When Pt$_{2}$SnTiS$_{8}$ (P2/m, No. 10) is calculated with rVV10, the bulk modulus is 48 GPa.